Simulation summary

crystal, symmetry, theory, result
RbKMnF4, I4mm, r2SCAN+U, conduction-band effective mass parallel to the ab plane 0.52 m_0; m_e*[001] 0.55 m_0
KCuVBr5, C2/c, r2SCAN+U+rVV10, ΔE_f -1.08 eV atom⁻¹